| crystal | symmetry | system | method | number of unpaired electrons (q = +1) | number of unpaired electrons (q = -1) | number of unpaired electrons (q = -2) |
|---|---|---|---|---|---|---|
| BaGaSnH | P3m1 | Sn vacancy | r2SCAN with HSE06 band edges | 1 | 1 | 0.00 |